Calculated properties

With BEEF-vdW, we obtain for SiSTe (P2$_1$/c, no. 14) an E$_{form}$ of -0.4 eV per atom.